DFT results

r2SCAN meta-GGA run on SnAuLa (P6₃mc), +1% biaxial strain in the (0001) plane finished: strain normal to the (0001) plane = -1.494 %
r2SCAN meta-GGA run on Ba₃V₂O₈ (barium orthovanadate) (R3̄m), -1.5% biaxial strain in the (0001) plane finished: strain normal to the (0001) plane = 1.056 %
r2SCAN meta-GGA run on GaB₂As₃ (P6₃mc), +0.5% biaxial strain in the (0001) plane finished: strain normal to the (0001) plane = -0.102 %
HSE06 hybrid DFT run on Al₄In₂As₃P₃ (P3m1), +0.75% biaxial strain in the (0001) plane finished: strain normal to the (0001) plane = -0.322 %
r²SCAN+D3(BJ) run on TiHfS₂Se₂ (P3̄m1), -1% biaxial strain in the (0001) plane finished: strain normal to the (0001) plane = 0.453 %